First-principles data

Crystal, Symmetry, Functional, Result
tetragonal LiOH, P4/nmm, DFT (PBE), unit-cell volume (Z = 2) 58.62 Å³; volume per atom 9.770 Å³
triclinic Ag3(SO4)4, P-1, r2SCAN meta-GGA, unit-cell volume (23 atoms) 327.1 Å³
Ca4Ir2HgGe, I4/mcm, r2SCAN meta-GGA, unit-cell volume (32 atoms) 768.6 Å³; volume per atom 24.02 Å³
Cd2(BF4)As, I-42d, r2SCAN+rVV10, unit-cell volume 649.6 Å³; number of formula units Z 4; volume per atom 20.30 Å³